DFT results

At the GGA-PBEsol level, Ba4CaBi2O2 (P4/mmm) shows a C44 of 20.89 GPa, a maximum phonon frequency at Γ (simulation cell) of 404.5 1/cm, an energy of mixing ΔE_mix (reference states: Ba5Bi2O2 and Ca5Bi2O2, both in space group P4/mmm) of -14.95 meV/atom, a Poisson's ratio ν_H in the Hill approximation of 0.292, a longitudinal wave speed c_L in a polycrystal of 3.318 km/s and a S-wave velocity of the polycrystalline material of 1.798 km/s.